First-principles data

BaTi2Ir2 [I4/mmm]
functional: HSE06
frequency of the lowest Γ-point optical mode (negative values denote imaginary frequencies): 89.83 cm^-1